Computed values

Q: What does DFT (r2SCAN) give for the rubidium titanium fluoride Rb₂TiF₆ (space group No. 186) (remark: without LO-TO splitting)?
A: The highest phonon wavenumber at q = 0 (without LO–TO splitting) is 643 cm^-1.

Q: What does DFT (r2SCAN) give for YPt3B (space group P21/m)?
A: The ħω_p is 3.32 eV, the root-mean-square Fermi velocity is 5.28 ×10⁵ m/s, the bulk resistivity × electron mean free path is 25.6 ×10⁻¹⁶ Ω m², the smallest intraband plasma frequency is 2.10 eV, the largest principal plasma frequency is 4.12 eV and the product of bulk resistivity and mean free path (ρ0λ) along the optimal axis is 17.8 ×10⁻¹⁶ Ω m².

Task: estimate the r²SCAN+U result for the manganese chromium oxide Mn₄CrO₈ (space group No. 12).
Answer: convex hull distance ΔE_hull 78 meV/atom and ρ_calc 4.46 g cm⁻³

Q: What does r²SCAN shifted to the HSE06 gap + spin-orbit coupling give for BiI₂F (space group No. 71)?
A: The calculated offset of the absorption onset above the band gap is 0.12 eV, the lowest photon energy with direct absorption coefficient α_dir ≥ 10 μm⁻¹ is 2.27 eV, the absorption coefficient at 589 nm from direct transitions is 0.00 per μm and the maximum theoretical PV efficiency for a 0.5-micrometer-thick absorber (direct absorption only) is 18.4 %.

Q: What does r²SCAN+rVV10 shifted to the HSE06 gap give for the thallium neptunium bromide TlNp₂Br₆ (space group No. 12)?
A: The long-wavelength index of refraction is 2.11, the electronic dielectric constant is 4.47, the real part of the complex refractive index at 589 nm is 2.06, the birefringence in the long-wavelength limit is 0.190, the birefringence (λ = 589 nm) is 0.198 and the lowest photon energy with direct absorption coefficient α_dir ≥ 1 μm⁻¹ is 1.12 eV.

Task: estimate the SCAN result for the Hf-Ag-Cu-Al compound HfAgCuAl (space group No. 216).
Answer: volume per atom 15.8 Å^3/atom

Q: What does r²SCAN+U give for the cobalt rhenium oxide CoReO₄ (space group No. 65)?
A: The convex hull distance ΔE_hull is 34 meV/atom, the ρ_calc is 7.93 g cm⁻³ and the heat of formation with spin-orbit effects included is -1.628 eV atom⁻¹.

Q: What does GW (G0W0 from r²SCAN) give for La2Ag2O2TeSe (space group P4mm)?
A: The calculated min. direct gap is 2.25 eV, the renormalisation factor Z at the valence-band maximum is 0.78, the quasi-particle pole strength at the conduction band bottom is 0.80, the calculated band gap in the presence of spin-orbit coupling is 2.07 eV and the calculated direct band gap with SOC is 2.07 eV.

Q: What does r²SCAN+rVV10 give for ordered Rb₁.₅Li₀.₅NpSe₃ (space group No. 12)?
A: The principal EFG component Vzz at the Li site is 0.026 ×10²¹ V/m², the EFG asymmetry parameter η at the Li site is 0.43, the magnitude of the Li quadrupole coupling constant is 0.025 MHz and the highest ν_NQR(Li) is 0.013 MHz.

Q: What does hybrid DFT (HSE06) give for the palladium lead fluoride PdPbF₆ (space group No. 148) (-2% biaxial strain in the (0001) plane) (remark: doubtful: it relaxed to a cell whose proportions differ from the given one's by over 8%)?
A: The calculated direct gap Eg,dir is 3.729 eV, the strain energy Es is 0.295 meV/atom and the average in-plane stress (tensile positive) is -0.123 GPa.

Task: estimate the DFT (r2SCAN) result for the calcium manganese chromium nitride Ca₂MnCrN₄ (space group No. 59).
Answer: average Bader charge of Ca 1.50 e, average Bader charge of Mn 1.28 e, average Bader charge of Cr 1.74 e and average Bader charge of N -1.50 e

Q: What does DFT (r2SCAN) give for rutile-type PdF2 (space group P42/mnm)?
A: The magnetization M is 0.00 μB per atom.

Q: What does DFT (r2SCAN) give for the Zr-Ta-V compound ZrTaV₁₀ (space group No. 12)?
A: The formation enthalpy is 0.10 eV atom⁻¹.

Q: What does DFT (r2SCAN) give for Hf3Ni2Ru (space group P4/mmm)?
A: The magnitude of the Ru quadrupole coupling constant is 14.9 MHz and the highest ν_NQR(Ru) is 4.48 MHz.

Task: estimate the r²SCAN+rVV10 result for the thallium copper uranium telluride TlCuUTe₃ (space group No. 63).
Answer: volume per atom 30.7 Å^3/atom

Task: estimate the r²SCAN+rVV10 result for the Li-Ba-In-Bi compound LiBaInBi₂ (space group No. 119).
Answer: G 15 GPa and Young's modulus 40 GPa

Q: What does DFT (r2SCAN) give for the yttrium rhodium germanide Y₂RhGe₂ (space group No. 12) (remark: metallic, and in good metals electrons carry most of the heat)?
A: The Pugh's ratio B/G is 1.80, the speed of longitudinal sound waves is 5.08 km/s, the speed of sound (transverse waves) is 2.87 km/s, the Debye velocity is 3.19 km/s, the T_Debye is 347 K and the minimum lattice thermal conductivity is 0.80 W/(m·K).

Q: What does r²SCAN+rVV10 with HSE06 band edges give for Ni(111) on Ga2O3(010) (β-gallia structure)?
A: The Schottky barrier to the conduction band is 1.28 eV.
As measured, Ni on Ga2O3 (β) has a Schottky barrier for electrons of 1.1 eV (298 K, Ni/Au contact, ideality factor 1.08).

Q: What does DFT (r2SCAN) give for WTmO₄Br (space group No. 2) (remark: without LO-TO splitting)?
A: The highest phonon wavenumber at q = 0 (without LO–TO splitting) is 1002 cm^-1.

Q: What does DFT (r2SCAN) give for the strontium scandium palladium antimonide Sr₂ScPd₃Sb₄ (space group No. 115)?
A: The Sr 4d partial density of states at the Fermi level per eV per Sr atom is 0.20, the Sc 3d partial density of states at the Fermi level per eV per Sc atom is 0.70, the Pd 4d partial density of states at the Fermi level per eV per Pd atom is 0.46, the Sb 5s partial density of states at the Fermi level per eV per Sb atom is 0.054 and the Sb 5p partial density of states at the Fermi level per eV per Sb atom is 0.50.

Q: What does DFT (r2SCAN) give for MgSb2O2(PO4)2 (space group P1)?
A: The calculated hydrostatic deformation potential of the gap (dE_g/dlnV) is 5.11 eV and the calculated derivative of the smallest direct gap with respect to ln V is 4.88 eV.

Task: estimate the DFT (r2SCAN) result for the Cr-Pt-Ag compound CrPt₆Ag (space group No. 123).
Answer: first-neighbor distance r(Cr–Pt) 2.73 Å, Pt–Pt nearest-neighbor distance 2.73 Å and first-neighbor distance r(Pt–Ag) 2.78 Å

Task: estimate the DFT (r2SCAN) result for Na2Al2SeS3 (space group C2).
Answer: formation enthalpy -1.37 eV atom⁻¹

Task: estimate the DFT (r2SCAN) result for SiSn (space group P3m1).
Answer: volume per atom 27.2 Å^3/atom

Task: estimate the r²SCAN+rVV10 result for Pr₂O₃(0001) [P3̄m1]/ThOSe(001) [P4/nmm].
Answer: work of interfacial separation 0.39 J m⁻², closest atomic contact across the interface 3.10 Å and interface dipole -0.19 eV

Task: estimate the DFT (r2SCAN) result for V2SiC (space group P63/mmc).
Answer: ρλ product along the least favorable axis 16.9 ×10⁻¹⁶ Ω m²

Q: What does DFT (r2SCAN) give for Y2Ru5InB2 (space group P4/mbm)?
A: The average Bader charge of Y is 1.64 e, the average Bader charge of Ru is -0.55 e, the average Bader charge of In is 0.20 e and the average Bader charge of B is -0.36 e.

Q: What does DFT (r2SCAN) give for Mg2Pt2Al (space group C2/c)?
A: The ħω_p is 3.81 eV, the root-mean-square Fermi velocity is 6.55 ×10⁵ m/s, the bulk resistivity × electron mean free path is 24.4 ×10⁻¹⁶ Ω m², the smallest intraband plasma frequency is 3.08 eV, the largest principal plasma frequency is 4.92 eV and the product of bulk resistivity and mean free path (ρ0λ) along the optimal axis is 16.4 ×10⁻¹⁶ Ω m².

Q: What does r²SCAN+D3(BJ) give for PtSnS₂Se₂ (space group No. 164) (remark: without LO-TO splitting)?
A: The highest phonon wavenumber at q = 0 (without LO–TO splitting) is 344 cm^-1.

Q: What does DFT (r2SCAN) give for CdAlSbTe (space group R3m)?
A: The ρ_calc is 5.03 g cm⁻³, the energy above the convex hull of competing phases is 18 meV/atom and the energy of cohesion is 2.77 eV atom⁻¹.

Task: estimate the r²SCAN shifted to the HSE06 gap result for KBe2ScF8 (space group C2/m).
Answer: long-wavelength index of refraction 1.36, electronic dielectric constant 1.85, real part of the complex refractive index at 589 nm 1.37, birefringence in the long-wavelength limit 0.010, birefringence (λ = 589 nm) 0.010 and νd 100

Q: What does r²SCAN+rVV10 give for the lithium thallium cadmium telluride LiTlCdTe₂ (space group No. 12)?
A: The energy separation between the two highest valence bands is 0.17 eV.